DFT results

At the hybrid DFT (HSE06) level, BaMn2Sb2 (I4/mmm) (remark: in its own antiferromagnetic order) shows a magnetic moment per formula unit of 0.00 μB.